r2SCAN predicts that Ge₃Sc₂Zn₃ [Pmmm, no. 47] has a reflectivity at 450 nm of 66 %, a reflectivity at 550 nm of 66 %, a reflectivity at 633 nm of 65 % and a reflectivity at 650 nm of 65 %.
r2SCAN predicts that Mg4NiSb [Immm] has a reflectivity at 450 nm of 59 %, a reflectivity at 550 nm of 60 %, a reflectivity at 633 nm of 61 % and a reflectivity at 650 nm of 61 %.
r2SCAN predicts that AlMn₂Ti₃ [P4/mmm, no. 123] has a reflectivity at 450 nm of 60 %, a reflectivity at 550 nm of 61 %, a reflectivity at 633 nm of 58 % and a reflectivity at 650 nm of 58 %.
r2SCAN predicts that AgAl₂Sr [R3m, no. 160] has a reflectivity at 450 nm of 47 %, a reflectivity at 550 nm of 42 %, a reflectivity at 633 nm of 47 % and a reflectivity at 650 nm of 49 %.
r2SCAN gives GeLaOZn [P4/nmm, no. 129] a reflectivity at 450 nm of 46 %, a reflectivity at 550 nm of 31 %, a reflectivity at 633 nm of 22 % and a reflectivity at 650 nm of 20 %.
r2SCAN gives AlOTi₃ [Pm3̄m, no. 221] a reflectivity at 450 nm of 54 %, a reflectivity at 550 nm of 58 %, a reflectivity at 633 nm of 51 % and a reflectivity at 650 nm of 51 %.
r2SCAN predicts that NdO₄Pd₂ [I4₁/a, no. 88] has a reflectivity at 450 nm of 28 %, a reflectivity at 550 nm of 21 %, a reflectivity at 633 nm of 15 % and a reflectivity at 650 nm of 14 %.
r2SCAN predicts that Al₄NiTb [Cmcm, no. 63] has a reflectivity at 450 nm of 57 %, a reflectivity at 550 nm of 56 %, a reflectivity at 633 nm of 56 % and a reflectivity at 650 nm of 56 %.
r2SCAN gives Ru₄Sc₁₁ [Fm3̄m, no. 225] a reflectivity at 450 nm of 51 %, a reflectivity at 550 nm of 51 %, a reflectivity at 633 nm of 49 % and a reflectivity at 650 nm of 49 %.
r2SCAN predicts that AsCuLaP [Imm2, no. 44] has a reflectivity at 450 nm of 46 %, a reflectivity at 550 nm of 43 %, a reflectivity at 633 nm of 42 % and a reflectivity at 650 nm of 42 %.
r2SCAN gives In₅ScSr₄ [P4/mmm, no. 123] a reflectivity at 450 nm of 54 %, a reflectivity at 550 nm of 58 %, a reflectivity at 633 nm of 60 % and a reflectivity at 650 nm of 60 %.
r2SCAN gives Ag₂F₇Tl₂ [Cmmm, no. 65] a reflectivity at 450 nm of 5 %, a reflectivity at 550 nm of 9 %, a reflectivity at 633 nm of 12 % and a reflectivity at 650 nm of 12 %.